## luzonite (Cu₃AsS₄)
LDA results
D(E) averaged from about 0.2 eV below to about 0.2 eV above EF: 0.122 states/eV per atom

## HfPtNiIn [F-43m]
SOGGA results
D(E) averaged from about 0.2 eV below to about 0.2 eV above EF: 0.622 states/eV per atom
mean Fermi speed: 4.483 10⁵ m/s